Computed values

Q: What does DFT (r2SCAN) give for InAlNSb (#160)?
A: The cell volume (hexagonal axes, 24 atoms) is 477.4 Å³.

Q: What does OFR2 give for AlB2-type MnB2 (#191)?
A: The cell volume is 22.90 Å³, the number of formula units Z is 1 and the volume per atom is 7.633 Å³.

Q: What does DFT (r2SCAN) give for TbYO2Te (#11)?
A: The cell volume is 204.6 Å³ and the number of atoms in the cell is 10.

Q: What does PET-MAD-S 1.6 (machine-learned potential) give for YAlIn2 (#123)?
A: The cell volume is 90.52 Å³, the number of atoms in the cell is 4 and the volume per atom is 22.63 Å³.

Task: estimate the PBE+U result for LiNiGe2O6 (#21).
Answer: cell volume 311.6 Å³ and number of formula units Z 2

Q: What does DFT (r2SCAN) give for Ta2Ru5Rh (Pbam)?
A: The cell volume is 231.8 Å³ and the number of atoms in the cell is 16.

Q: What does DFT (PBEsol) give for MgCdSe2 (I-42d)?
A: The cell volume is 433.5 Å³ and the number of formula units Z is 4.

Task: estimate the DFT (r2SCAN) result for Zn3Ge3N4 (#1).
Answer: cell volume 1042 Å³, number of formula units Z 8 and volume per atom 13.03 Å³

Task: estimate the DFT (PBEsol) result for ZrAg (P4/mmm).
Answer: cell volume 37.85 Å³, number of formula units Z 1 and volume per atom 18.93 Å³

Q: What does Stillinger-Weber (force field) give for Hg8S6TeSe (Pm)?
A: The cell volume (16 atoms) is 422.8 Å³.

Task: estimate the DFT (r2SCAN) result for spinel Y2ZnSe4.
Answer: cell volume (Z = 8) 1506 Å³ and volume per atom 26.89 Å³

Task: estimate the DFT (r2SCAN) result for Sr2IrNbO6 (#225).
Answer: cell volume 507.6 Å³ and number of formula units Z 4

Q: What does DFT (r2SCAN) give for YMn4B (P6/mmm)?
A: The cell volume is 175.4 Å³ and the number of formula units Z is 2.

Task: estimate the DFT (PBE) result for RuP4 (#15).
Answer: cell volume (20 atoms) 322.0 Å³

Task: estimate the DFT (r2SCAN) result for IrZnGe (#129).
Answer: cell volume (6 atoms) 95.34 Å³ and volume per atom 15.89 Å³

Q: What does DFT (r2SCAN) give for Ba6Bi3N2 (#139)?
A: The cell volume (Z = 2) is 830.4 Å³.

Q: What does r2SCAN+SOC give for Nb3N5 (#63)?
A: The cell volume is 411.0 Å³ and the number of formula units Z is 4.

Task: estimate the DFT (PBE) result for InBNSb (#8).
Answer: cell volume 160.9 Å³, number of atoms in the cell 8 and volume per atom 20.12 Å³

Task: estimate the DFT (PBEsol) result for KCa2Cu2 (P-6m2).
Answer: cell volume 165.2 Å³, number of formula units Z 1 and volume per atom 33.04 Å³

Q: What does AM05 give for Zn4SO3 (#221)?
A: The cell volume is 90.23 Å³, the number of atoms in the cell is 8 and the volume per atom is 11.28 Å³.

Task: estimate the optPBE-vdW result for 1T-TiSe2.
Answer: cell volume 68.71 Å³, number of atoms in the cell 3 and volume per atom 22.90 Å³

Q: What does DFT (r2SCAN) give for Ti7VO8(SO4)8 (P1)?
A: The cell volume (56 atoms) is 743.7 Å³.

Q: What does DFT (r2SCAN) give for Zr4PtC3 (#194)?
A: The cell volume is 235.0 Å³ and the number of atoms in the cell is 16.

Q: What does DFT (PBE) give for Ba3SiO4Te (#1)?
A: The cell volume is 224.7 Å³, the number of formula units Z is 1 and the volume per atom is 24.97 Å³.